First-principles data

## In2Al3AsSb4 (R3m, no. 160)
PBEsol results
cell volume V (hexagonal axes): 899.1 Å³
number of formula units Z: 3

## SrIr3In2 (P6/mmm, no. 191)
PBEsol results
unit-cell volume: 118.9 Å³
number of formula units Z: 1
volume per atom: 19.82 Å³

## Ni2AlSi (Fm-3m)
PBEsol results
cell volume V (16 atoms): 178.7 Å³

## MgO (P4_2/mnm, no. 136)
PET-OMAD-S (machine-learned potential) results
unit cell volume (Z = 4): 99.70 Å³

## Ti4MoPd (P4/mmm, no. 123)
MACE-MPA-0 (machine-learned potential) results
volume of the conventional unit cell: 96.83 Å³
number of atoms in the cell: 6

## NbRu2Co (Pmm2, no. 25)
r²SCAN+rVV10 results
unit cell volume: 108.1 Å³
number of formula units Z: 2
volume per atom: 13.52 Å³

## CoAuSb4 (P2/m, no. 10)
SevenNet-0 (machine-learned potential) results
unit cell volume (Z = 1): 142.7 Å³

## Hf5C4O (Immm, no. 71)
MACE-MPA-0 (machine-learned potential) results
unit cell volume: 247.9 Å³
number of atoms in the cell: 20